Computed values

When Ir3 Pt1 V2 [Cmmm] is calculated with r2SCAN, the unit cell volume (Z = 2) is 167.9 Å³.
When F6 Ga1 Tl1 [R-3] is calculated with vdW-DF-cx, the cell volume (hexagonal axes) is 322.2 Å³, the number of formula units Z is 3 and the volume per atom is 13.42 Å³.